Calculated properties

| compound | symmetry | functional | result |
|---|---|---|---|
| Ag4LaY | F-43m | mBEEF | cell volume (24 atoms) 535.4 Å³ |
| H6K2Sn | P-3m1 | r²SCAN | cell volume (9 atoms) 128.9 Å³; volume per atom 14.32 Å³ |
| C8PbSi7 | P3m1 | GFN1-xTB (tight binding) | cell volume (16 atoms) 191.2 Å³ |
| GeLiPtRu | Pnma | GGA-PBEsol | cell volume 205.1 Å³; number of formula units Z 4 |
| LuScTaNbO8 | P2 | SevenNet-0 (machine-learned potential) | cell volume (12 atoms) 148.6 Å³ |
| SnGe3Si2N8 | R-3m | GGA-PBEsol | cell volume (hexagonal axes, 42 atoms) 416.4 Å³; volume per atom 9.914 Å³ |
| LaLiSe8W2 | I-4 | GGA-PBEsol | cell volume 631.9 Å³; number of formula units Z 2; volume per atom 26.33 Å³ |
| LuMoN3 | Ama2 | r²SCAN | cell volume (20 atoms) 280.1 Å³; volume per atom 14.01 Å³ |
| AsF4O4Sb3 | P1 | SevenNet-0+D3(BJ) (machine-learned potential) | cell volume 194.1 Å³; number of atoms in the cell 12 |
| Br2Cl2CoLi2 | Pm | r²SCAN+rVV10 | cell volume (7 atoms) 142.2 Å³ |
| ordered CaMgSi0.5Ge0.5 | Pmc21 | r²SCAN | cell volume (12 atoms) 275.2 Å³; volume per atom 22.94 Å³ |
| Nb6Mo5Mn | Immm | GGA-PBEsol | cell volume (Z = 2) 382.4 Å³ |
| CuGe4 | P3121 | PET-OMat-S (machine-learned potential) | cell volume 277.0 Å³; number of formula units Z 3 |
| NbRu2Ta2W | Cmmm | optB86b-vdW | cell volume 192.9 Å³; number of atoms in the cell 12 |
| Y4Ag2InGa | R-3m | r²SCAN | cell volume (hexagonal axes) 585.3 Å³; number of formula units Z 3 |
| Heusler Co2MnSi | - | GGA-PBEsol | cell volume 171.9 Å³; number of atoms in the cell 16; volume per atom 10.74 Å³ |
| AgC3S6Zr6 | P-31m | r²SCAN | cell volume (Z = 1) 299.4 Å³ |
| Pt8Li | I4/mmm | GGA-PBEsol | cell volume 262.4 Å³; number of atoms in the cell 18; volume per atom 14.58 Å³ |
| GaSeTeTl | Cm | PET-OMat-S (machine-learned potential) | cell volume (Z = 6) 773.6 Å³ |
| As2Be2Sr | P-3m1 | r²SCAN | cell volume (5 atoms) 95.93 Å³ |
| Ga3InN4 | P3m1 | r²SCAN+D3(BJ) | cell volume 99.84 Å³; number of formula units Z 1; volume per atom 12.48 Å³ |
| As2K2PbSn | P3m1 | HSE | cell volume 196.0 Å³; number of atoms in the cell 6 |
| NaCl-type indium arsenide | - | SevenNet-l3i5 (machine-learned potential) | cell volume (Z = 4) 190.9 Å³; volume per atom 23.86 Å³ |
| AuHfInO5 | P4212 | r²SCAN+rVV10 | cell volume (32 atoms) 362.2 Å³ |